DFT results

Q: What does r2SCAN+rVV10 give for monoclinic Ca$_{5}$AgCl$_{12}$ [C2/m]?
A: The average silver spin moment with its induced spin polarisation included is 1 μB.